Task: estimate the r²SCAN+rVV10 result for Ba₄Pt (R3̄m).
Answer: ω_p (E ∥ a) 0.89 eV, ħω_p,b 0.89 eV, unscreened plasma frequency along c 0.78 eV and largest principal plasma frequency 0.89 eV